[MACE-MPA-0 (machine-learned potential)] rock-salt SnTe [Fm-3m]: volume of the unit cell (8 atoms) = 261.8 Å³
[vdW-DF2] zinc-blende mercury selenide [F-43m]: volume of the unit cell (8 atoms) = 272.7 Å³, volume per atom = 34.09 Å³
[LDA] WFeGa2Ge2 [P-4m2]: volume of the unit cell = 91.68 Å³, number of atoms in the cell = 6
[PBE+D3(BJ)] CaSe2 [I4/mmm]: volume of the unit cell = 151.0 Å³, number of formula units Z = 2
[HSE] MnInAl [Pmmm]: volume of the unit cell (6 atoms) = 126.1 Å³
[GGA-PBEsol] Ca2MgSbAs [Cmc2_1]: volume of the unit cell = 526.3 Å³, number of formula units Z = 4, volume per atom = 26.31 Å³
[HSE] Sr4Ir4CdInSi2 [I4mm]: volume of the unit cell (24 atoms) = 588.9 Å³, volume per atom = 24.54 Å³
[LDA] Sc2AuGa3 [P3m1]: volume of the unit cell (6 atoms) = 104.3 Å³
[r²SCAN] Y3ThMn4Si4 [P4mm]: volume of the unit cell (Z = 1) = 236.4 Å³
[GGA-PBEsol] Li3Ag [Pm-3m]: volume of the unit cell (4 atoms) = 64.68 Å³
[PET-OMat-S (machine-learned potential)] TiW2TaSi4 [Pmm2]: volume of the unit cell (8 atoms) = 122.1 Å³
[LDA] AgBiF4 [R-3m]: volume of the unit cell (hexagonal axes, Z = 3) = 261.6 Å³
[MACE-MPA-0 (machine-learned potential)] YHOSe [P2_1/m]: volume of the unit cell = 137.5 Å³, number of formula units Z = 2, volume per atom = 17.18 Å³
[spline MEAM (force field)] open-framework silicon (Si24) [Cmcm]: volume of the unit cell (24 atoms) = 504.4 Å³
[GGA-PBEsol] Ca3Ag3P2Bi [P-6]: volume of the unit cell (9 atoms) = 191.0 Å³
[optB88-vdW] CdPbTe2 [P4/mmm]: volume of the unit cell = 128.0 Å³, number of atoms in the cell = 4, volume per atom = 32.00 Å³
[GGA-PBEsol] LiRuBr4 [I-4]: volume of the unit cell (12 atoms) = 368.7 Å³, volume per atom = 30.72 Å³
[PET-OMat-S (machine-learned potential)] IrPt [P4/nmm]: volume of the unit cell (4 atoms) = 60.28 Å³, volume per atom = 15.07 Å³
[r2SCAN+D3(BJ)] BiNS2F6 [Cmmm] (remark: doubtful: two programs disagree under rev-vdW-DF2): volume of the unit cell = 336.5 Å³, number of atoms in the cell = 20
[GGA-PBEsol] Ba2CdN2 [I4/mmm]: volume of the unit cell = 234.5 Å³, number of formula units Z = 2
[r²SCAN] In2GaN3 [P-3m1]: volume of the unit cell = 69.48 Å³, number of formula units Z = 1
[r²SCAN] ScNbAs [Fmmm]: volume of the unit cell = 442.5 Å³, number of formula units Z = 8, volume per atom = 18.44 Å³
[r2SCAN+rVV10] CsBaTa3Ru8In2Sn5 [Pmm2]: volume of the unit cell (40 atoms) = 912.8 Å³
[MACE-MPA-0 (machine-learned potential)] rock-salt PbTe [Fm-3m]: volume of the unit cell = 283.0 Å³, number of formula units Z = 4, volume per atom = 35.37 Å³